Q: What does HSE06 + SOC give for Si0.03125Ge0.96875/Ge on Si(001)?
A: The ΔEc (Ge relative to Si0.03125Ge0.96875) is 0.0176 eV, the ΔEv (Si0.03125Ge0.96875 relative to Ge) is -0.0451 eV, the computed bandgap of Si0.03125Ge0.96875 is 0.483 eV and the computed bandgap of Ge is 0.455 eV.

Task: estimate the r²SCAN result for AgOsO3 (space group F-43m).
Answer: magnetic moment 0.00 μB/atom

Q: What does r²SCAN with HSE06 band edges give for N on the Sb site in wurtzite-derived Mg2SbN3?
A: The charge-state transition level (+1/0) referenced to the VBM is 1.07 eV, the charge-state transition level (+1/0) under the CBM is 1.64 eV, the charge-state transition level (0/−2) referenced to the VBM is 2.68 eV and the charge-state transition level (0/−2) under the CBM is 0.02 eV.

Task: estimate the r²SCAN result for MgHf3 (space group I4/mmm).
Answer: mean atomic volume 21.6 A^3/atom

Q: What does EAM (force field) give for NiCu3Ag2 (space group P-3m1)?
A: The lowest zone-centre optic mode frequency (negative when imaginary) is 42.51 cm-1.

Task: estimate the r²SCAN+rVV10 result for Cs2ReI6 (space group Fm-3m).
Answer: formation energy per atom -0.90 eV atom⁻¹

Q: What does GGA-PBEsol give for GdSnO (space group C2/m)?
A: The compression modulus is 76 GPa.

Task: estimate the r²SCAN+rVV10 result for HgCdS2 (space group P21/m).
Answer: mean Bader atomic volume of mercury 24.7 Å³, mean Bader atomic volume of cadmium 19.5 Å³ and mean Bader atomic volume of sulfur 26.4 Å³

Task: estimate the r²SCAN+rVV10 result for Tl2Sn3Se6 (space group C2/m).
Answer: reflectivity at 450 nm 37 %, reflectivity at 550 nm 35 %, reflectivity at 633 nm 33 % and reflectivity at 650 nm 33 %

Q: What does r²SCAN+U+rVV10 give for NH4Fe(HPO3)2 (space group P63mc)?
A: The m*_DOS (electrons) is 12 m₀, the effective density of states in the conduction band at 300 K is 1e+21 cm^-3, the CB1–CB2 separation within the CBM spin channel is 0.00 eV, the hole effective mass mp* is 2.1 m₀, the hole density-of-states effective mass is 4.0 m₀ and the valence-band effective DOS at 300 K is 2e+20 cm^-3.

Task: estimate the r²SCAN result for SrBi2O6 (space group P-31m) (at 300 K).
Answer: frequency ω at which the normalized cumulative κL reaches 50% 54 cm-1 and frequency ω at which the normalized cumulative κL reaches 90% 161 cm-1

Q: What does HSE06+D3 give for NaAgF4 (space group Cmc21)?
A: The computed band-gap energy is 3.92 eV.